{"formula": "trigonal C2GeSi5", "sg": "P3m1", "xc": "LDA", "formation energy [eV per atom]": 0.3}
{"formula": "monoclinic F8LaPd2", "sg": "C2/m", "xc": "r²SCAN", "hole mass (along c) [m_e]": 6.9, "hole mass (normal to the bc plane) [m_e]": 48}
{"formula": "tetragonal HfSb3Sc2", "sg": "I4/mmm", "case": "121Sb Mössbauer spectrum", "xc": "r2SCAN+rVV10", "mean isomer shift against InSb [mm/s]": 1.58}
{"formula": "PdTe2", "sg": "Cmc21", "xc": "r2SCAN+rVV10", "interband ε2 (0.5 eV)": 67, "interband ε2 (0.75 eV)": 53, "interband ε2 (1 eV)": 50, "interband ε2 (1.25 eV)": 32, "interband ε2 (1.5 eV)": 32, "interband ε2 (2 eV)": 29}